Computed values

At the G0W0 with the Bethe-Salpeter equation (from r2SCAN) level, RbNaO [P4/nmm] shows a lowest direct exciton energy (G0W0+BSE) of 4.34 eV and a computed Eb of the optical-gap exciton of 0.49 eV.

According to G0W0 with the Bethe-Salpeter equation (from r2SCAN), wadeite-type K2Si4O9 has a lowest direct exciton energy (G0W0+BSE) of 7.75 eV and a computed Eb of the optical-gap exciton of 0.88 eV.